r2SCAN meta-GGA gives YIr2O6 in P-31m a shear modulus of 56.3 GPa, a Young's modulus of 152 GPa, a Poisson ratio of 0.35, a density of 8.43 g/cm³, a hydrostatic bulk modulus of 156 GPa and a universal anisotropy index of 0.70.
r2SCAN+rVV10 gives the beta-BiAgSe2 (0001) surface a surface energy of 0.56 J/m².
r2SCAN meta-GGA gives CoLa2C4 in Ibam a bulk modulus of 114 GPa.
r2SCAN+rVV10 gives Sc4Ag3LiS8 in R-3m a bulk modulus of 80 GPa.